[r2SCAN with HSE06 band edges] tetragonal HgBeS₂ (I-42d), substitutional La impurity at the Hg site, in the growth that favours it most (remark: further charges may be stable): E_form (EF at midgap) = 1.45 eV
[r2SCAN with HSE06 band edges] monoclinic Sr₂ZnWO₆, substitutional La impurity at the Sr site, in the growth that favours it most (remark: further charges may be stable; The perfect crystal gains by a distortion that a defect or a carrier set off in another calculation, so it is probably unstable at 0 K, and these numbers are for the undistorted form): E_form (EF at midgap) = -0.94 eV